We ran PBEsol on monoclinic Mg$_{2}$Pt$_{10}$As$_{3}$P [No. 5] and found that its V/N is 16.1 Å³/atom.
When MoCr7 [I4/mmm] is calculated with PBEsol, the V/N is 11.7 Å³/atom.
We ran r2SCAN+rVV10 on Rb3Sr2US6 [C2/m] and found that its V/N is 29.4 Å³/atom.
When monoclinic Cs$_{2}$NpO$_{2}$Se$_{2}$ [No. 12] is calculated with r2SCAN+rVV10, the V/N is 28.9 Å³/atom.
We ran r2SCAN on orthorhombic Sc$_{2}$NbC$_{3}$ [No. 71] and found that its V/N is 12.0 Å³/atom.
When tetragonal Sc$_{3}$Zn$_{2}$In [No. 123] is calculated with r2SCAN, the V/N is 19.7 Å³/atom.
When monoclinic nickelic oxide (Ni$_{2}$O$_{3}$) [No. 12] is calculated with r2SCAN+U, the V/N is 9.9 Å³/atom.
We ran r2SCAN on hexagonal MoPd$_{5}$ [No. 189] and found that its V/N is 14.8 Å³/atom.